Task: estimate the r2SCAN result for the Zr-Ti-Pt compound ZrTiPt6 in P4/mmm, no. 123.
Answer: volume 15.7 Å³ per atom

Q: What does HSE06 + spin-orbit coupling give for positive charge carriers (holes) in cesium aluminate in Fd-3m, no. 227?
A: The Seebeck coefficient at 900 K (doping 1e+18 per cm³) is 837 μV/K, the Seebeck coefficient at 900 K (doping 1e+19 per cm³) is 638 μV/K, the Seebeck coefficient at 900 K (doping 1e+20 per cm³) is 440 μV/K and the Seebeck coefficient at 900 K (doping 1e+21 per cm³) is 241 μV/K.